galena (PbS) in Fm-3m; AM05; unit cell volume: 211.8 Å³; number of atoms in the cell: 8
trigonal lithium hexafluorozirconate; PET-OMAD-S (machine-learned potential); unit-cell volume: 99.42 Å³; number of atoms in the cell: 9
Ca2La2IrRu3Sn4 in Fmm2; PBEsol; unit cell volume (48 atoms): 1136 Å³
TaZrZn in No. 67; PBEsol; cell volume V: 212.7 Å³; number of atoms in the cell: 12
Hg2Cd3Se5 in No. 44; Stillinger-Weber (force field); cell volume V: 557.3 Å³; number of atoms in the cell: 20
IrMn2O6 in No. 162; r2SCAN+U; conventional cell volume (Z = 1): 86.13 Å³; volume per atom: 9.570 Å³
K2TeBr4I2 in C2/m; PBEsol; cell volume (18 atoms): 650.5 Å³
CoIrRu in No. 44; PET-OMat-S (machine-learned potential); unit cell volume: 77.96 Å³; number of atoms in the cell: 6; volume per atom: 12.99 Å³